Computed values

formula & space group & case & measured & method & remark & formation energy [eV per atom] \\
\hline
UO$_{2}$F$_{2}$ & R$\bar{3}$m & - & formation enthalpy = -1648.1 kJ/mol (298.15 K) & HSE06+D3 & - & -3.42 \\
tetragonal Ag$_{2}$HgI$_{4}$ & - & - & - & HSE06+D3 & - & -0.32 \\
Li2AgSb & F-43m & - & - & DFT (r2SCAN) & - & -0.51 \\
aluminum gallium oxide Al$_{3}$GaO$_{6}$ & R$\bar{3}$ & R$\bar{3}$ ordered phase, 29% dissimilar pairs & - & MACE-MPA-0 (machine-learned potential) & - & -2.87 \\
LaGeSi & P63/mmc & - & - & DFT-LDA & - & -0.67 \\
Li$_{3}$SbO$_{4}$ & I4/mmm & - & - & DFT (r2SCAN) & - & -1.97 \\
cesium bismuth oxide CsBiO$_{3}$ & R$\bar{3}$ & - & - & DFT (r2SCAN) & - & -1.24 \\
Al$_{2}$AsP & I$\bar{4}$2d & - & - & r²SCANh & - & -0.71 \\
Ni2AlBi & Pmn21 & - & - & DFT (PBE) & doubtful: it includes the strain energy of another functional's geometry & -0.09 \\
Na3TaO4 & Pmn21 & - & - & DFT (r2SCAN) & - & -2.45 \\
LiPt2Al & Fm-3m & - & - & DFT (r2SCAN) & - & -0.99 \\
cesium sodium cadmium oxide CsNaCdO$_{2}$ & C2/m & - & - & DFT (r2SCAN) & - & -1.30 \\
Bi & I4/mcm & - & - & r²SCAN+rVV10 & - & 0.11 \\
cobalt tungsten chloride CoWCl$_{5}$ & C2/m & - & - & r²SCAN+U & - & -1.05 \\
aluminum indium selenide AlInSe$_{2}$ & I4/mcm & - & - & DFT-LDA & - & -0.21 \\
barium calcium zinc silicide BaCa$_{2}$Zn$_{3}$Si$_{3}$ & P$\bar{6}$m2 & - & - & DFT (r2SCAN) & - & -0.47 \\
Li-Sn compound Li$_{2}$Sn$_{3}$ & P4/mbm & - & - & DFT (r2SCAN) & - & -0.19 \\
potassium niobium chloride KNbCl$_{6}$ & P$\bar{6}$c2 & - & - & r²SCAN+rVV10 & - & -1.75 \\
Sr$_{2}$CuO$_{2}$F$_{2}$ & I4/mmm & - & - & DFT (r2SCAN) & - & -2.90 \\
potassium thorium fluoride K$_{5}$Th$_{2}$F$_{13}$ & Cmc2$_{1}$ & - & - & DFT (r2SCAN) & - & -3.79 \\
aluminum chromium fluoride AlCrF$_{5}$ & C2/m & - & - & r²SCAN+U+rVV10 & - & -3.36 \\
YReB4 & Cmmm & - & - & DFT (r2SCAN) & - & -0.64 \\
LuRhIr2B2 & Cmmm & - & - & r²SCAN+rVV10 & - & -0.75 \\
SrPt3Al2 & P6/mmm & - & - & DFT (PBEsol) & - & -1.01 \\
Ca-Ga compound Ca$_{4}$Ga$_{3}$ & P4/nmm & - & - & DFT (r2SCAN) & - & -0.39 \\
lutetium gold oxide LuAuO & P4/nmm & - & - & optB86b-vdW & - & -2.31 \\
SrMn$_{2}$OF$_{4}$ & I4$_{1}$/a & - & - & r²SCAN+U & - & -3.08 \\
beryllium zinc sulfide BeZnS$_{2}$ & P$\bar{4}$m2 & - & - & DFT (r2SCAN) & doubtful: it includes the strain energy of another functional's geometry & -1.09 \\
Li$_{6}$MgSiH$_{4}$ & I4/mmm & - & - & DFT (r2SCAN) & - & -0.34 \\
thallium mercury bromide Tl$_{3}$HgBr$_{4}$ & P4/mmm & - & - & r²SCAN+rVV10 & - & -0.76 \\
CsAuS & Cmcm & - & - & hybrid DFT (HSE06) & - & -0.86 \\
K$_{2}$Be$_{5}$C$_{3}$N$_{8}$ & Pmm2 & - & - & r²SCAN+rVV10 & - & -0.78 \\